According to r2SCAN with HSE06 band edges, an interstitial H atom (Hᵢ) in La1 Mg1 O6 Sr1 Ta1 in Pc (at the chemical potential limit most favorable to the defect) has a formation energy E_f of the defect with charge +1 for a Fermi level at the top of the valence band of -1.66 eV and a formation energy E_f of the defect with charge -1 for a Fermi level at the top of the valence band of 6.42 eV.